Calculated properties

formula; space group; case; method; result
ScMo; Pm-3m; start: r²SCAN; G₀W₀@r2SCAN; "lifetime of electrons at 2 eV by G0W0 4.6 fs; inelastic mean free path of electrons at 2 eV by G0W0 3.0 nm; lifetime of holes at 2 eV by G0W0 2.0 fs; inelastic mean free path of holes at 2 eV by G0W0 0.8 nm; inelastic mean free path of electrons at 5 eV by G0W0 0.6 nm"
YPt; Cmcm; -; G₀W₀@r2SCAN; "lifetime of electrons at 2 eV by G0W0 6.3 fs; inelastic mean free path of electrons at 2 eV by G0W0 2.2 nm; inelastic mean free path of electrons at 5 eV by G0W0 0.6 nm; lifetime of holes at 2 eV by G0W0 9.3 fs; inelastic mean free path of holes at 2 eV by G0W0 1.9 nm"
TiAl3 (titanium trialuminide); I4/mmm; -; G₀W₀@r2SCAN; "lifetime of electrons at 2 eV by G0W0 6.2 fs; inelastic mean free path of electrons at 2 eV by G0W0 1.4 nm; inelastic mean free path of electrons at 5 eV by G0W0 0.8 nm; lifetime of holes at 2 eV by G0W0 6.1 fs; inelastic mean free path of holes at 2 eV by G0W0 3.5 nm"
AcPt2Zn4; P42/mnm; -; G₀W₀@r2SCAN; "lifetime of electrons at 2 eV by G0W0 7.2 fs; inelastic mean free path of electrons at 2 eV by G0W0 3.4 nm; inelastic mean free path of electrons at 5 eV by G0W0 1.1 nm; lifetime of holes at 2 eV by G0W0 8.6 fs; inelastic mean free path of holes at 2 eV by G0W0 4.5 nm"